Simulation summary

Crystal  Symmetry  Case  Theory  Remark  Result  measured
monoclinic NaSbS₂  C2/c  300 K  r2SCAN  -  median free path ℓ of the phonons that carry heat 12 nm; median group velocity of heat-carrying phonons 1.7 km/s; median relaxation time τ of the heat carriers 6.2 ps  -
β-Rb2CO3  Pnma  -  G0W0 with spin-orbit coupling  -  computed E_gap 6.67 eV  -
CoOHCl  P6₃mc  -  r2SCAN+U+rVV10 shifted to the HSE06 gap  -  E_onset (direct absorption, α = 1/μm) 4.78 eV; computed blueshift of the absorption onset from the bandgap 0.22 eV; E_onset (direct absorption, α = 10/μm) 4.96 eV; direct optical absorption coefficient α at λ = 589 nm 0.00 per μm; ideal solar cell efficiency for a 0.5 μm thick absorber with direct absorption only 0.0 %  -
InMgYGe₂  P3m1  -  r2SCAN  -  elastic tensor component C11 133 GPa; elastic tensor component C12 38.5 GPa; elastic tensor component C13 34.9 GPa; elastic tensor component C33 115 GPa; elastic tensor component C44 47.9 GPa; elastic tensor component C14 4.3 GPa  -
wolframite-type ScTaO4  P2/c  Sc 2p core level, reference: scandium, in space group 194  r2SCAN  -  core-level binding energy referenced to the VBM 398.71 eV; ΔBE 0.41 eV; initial-state BE shift -2.23 eV; core-hole screening contribution to the binding energy shift 2.64 eV  -
PtPdZr₂  Amm2  -  r2SCAN  -  Zr 4d projected DOS at the Fermi level (states/eV per Zr atom) 0.53; Pd 4d projected DOS at the Fermi level (states/eV per Pd atom) 0.087; Pt 5d projected DOS at the Fermi level (states/eV per Pt atom) 0.099  -
Zr3MoN6  Cmcm  -  r2SCAN  -  net magnetic moment μ 0.00 μB/atom  -
monolayer SnSe2 on Os(10-10)  -  -  r2SCAN+rVV10  the sheet didn't stay whole  rigid work of separation 5.61 J/m2; interface distance d 1.65 Å; contact work function 5.23 eV; shift of the vacuum level caused by the 2D overlayer 0.155 eV  -
RuLi₂O₃  C2/m  -  r2SCAN  -  bulk modulus K 130 GPa  -
Pt  Fm3̄m  uniaxial [111] strain of +3%  r2SCAN  -  electronic DOS in a window of about ±0.2 eV centered on the Fermi energy 1.691 states/eV per atom; ⟨vF⟩ 4.368 10⁵ m/s; unscreened plasma energy averaged over polarisation directions 8.930 eV; bare in-plane plasma frequency ωp,ab 9.221 eV; Drude plasma energy ħω_p along the c axis 8.317 eV; product of resistivity and electron mean free path, averaged over directions 3.719 10⁻¹⁶ Ω m²  unstrained Pt (Fm-3m): plasma energy 6.6 eV (300 K, infrared Drude fit)
PtMg₂Ca  Cmcm  -  r2SCAN  -  magnitude of CQ(Mg) 6.20 MHz; highest Mg NQR frequency 1.70 MHz  -
(ClF2)(BF4)  P21/c  -  r2SCAN+rVV10  -  ΔHf -1.91 eV atom⁻¹  (ClF2)(BF4) (phase not stated): formation enthalpy -333.3 kcal/mol (298 K)
IrPrGe  Pnma  -  r2SCAN  -  average partial charge on praseodymium by Bader partitioning 1.46 e; average partial charge on iridium by Bader partitioning -1.29 e; average partial charge on germanium by Bader partitioning -0.17 e  -
WMo₇Ta  Imm2  -  PBEsol  -  ΔHf -0.07 eV atom⁻¹  -
NaBr·2H₂O  P2₁/c  -  r2SCAN+rVV10  -  phonon contribution to the Helmholtz free energy (T = 50 K) 174 meV atom⁻¹; phonon contribution to the Helmholtz free energy (T = 100 K) 172 meV atom⁻¹; phonon contribution to the Helmholtz free energy (T = 200 K) 160 meV atom⁻¹; phonon contribution to the Helmholtz free energy (T = 298 K) 142 meV atom⁻¹; phonon contribution to the Helmholtz free energy (T = 600 K) 57 meV atom⁻¹; phonon contribution to the Helmholtz free energy (T = 1000 K) -100 meV atom⁻¹  -
MoAlO₃  P2₁/m  600 K  r2SCAN+U  -  a-axis κph within one 100 nm crystallite 6.6 W/mK; grain-interior phonon thermal conductivity parallel to b at 100 nm grain size 14 W/mK; c-axis lattice thermal conductivity of a single 100 nm grain 4.1 W/mK  -
Sn2SSe3  Cm  -  rVV10  -  wavenumber of the lowest-lying optical phonon at the Brillouin zone centre (negative if imaginary) 41.75 cm^-1  -
Ge₂BiSbSe₅  Cm  uniaxial [100] strain of -1%  r2SCAN  -  average volume per atom 27.4 Å³ per atom  -
Nb₂Ti₃  I4/mmm  -  rev-vdW-DF2  doubtful: it includes the strain energy of another functional's geometry  ΔHf 0.07 eV atom⁻¹  -
amorphous indium-antimony-tellurium-selenium (11 at.% In, 57 at.% Sb, 18 at.% Te and 14 at.% Se)  -  -  r2SCAN+rVV10  a learned potential made the glass  harmonic cV at 500 K 0.213 kJ/(kg K); harmonic cV at 600 K 0.214 kJ/(kg K)  -
Ca2PbO4  Pbam  (011) surface  r2SCAN  -  specific surface energy 1.24 J/m2  -
AgAsS2  P21/c  -  r2SCAN+rVV10  -  DOS-weighted average of E − E_VBM over occupied S 3p states -3.20 eV  -
Mg₂CeP₂  P3̄m1  -  r2SCAN  -  plasma frequency 2.54 eV; r.m.s. Fermi speed 3.70 ×10⁵ m/s; electrical resistivity times electron MFP 30.1 ×10⁻¹⁶ Ω m²; lowest plasma frequency ωp 0.62 eV; largest intraband plasma frequency 3.08 eV; ρλ along the most favorable axis 20.7 ×10⁻¹⁶ Ω m²  -
ordered In₀.₇₅Al₀.₂₅As  P4̄3m  neutral aluminum-site vacancy (V_Al), in the aluminum-rich limit  r2SCAN+rVV10  -  formation energy without structural relaxation 4.64 eV  -